First-principles data

Formula & Space group & Method & Remark & Result \\
\hline
CaLaCrMoO$_6$ & Pc, No. 7 & r²SCAN+U and HSE06 & signs depend on the cell's orientation & piezoelectric matrix element d$_{11}$ (strain-charge form) 1.7 pC/N; piezoelectric matrix element d$_{12}$ (strain-charge form) -1.4 pC/N; piezoelectric matrix element d$_{13}$ (strain-charge form) -0.7 pC/N; piezoelectric matrix element d$_{15}$ (strain-charge form) 0.3 pC/N; piezoelectric matrix element d$_{24}$ (strain-charge form) -0.4 pC/N; piezoelectric matrix element d$_{26}$ (strain-charge form) -0.9 pC/N \\
SrBiO$_3$ & R3, No. 146 & r²SCAN & signs depend on the cell's orientation & piezoelectric matrix element d$_{11}$ (strain-charge form) -4.8 pC/N; piezoelectric matrix element d$_{14}$ (strain-charge form) 7.3 pC/N; piezoelectric matrix element d$_{15}$ (strain-charge form) -0.5 pC/N; piezoelectric matrix element d$_{22}$ (strain-charge form) 16.7 pC/N; piezoelectric matrix element d$_{31}$ (strain-charge form) 0.8 pC/N; piezoelectric matrix element d$_{33}$ (strain-charge form) 3.6 pC/N \\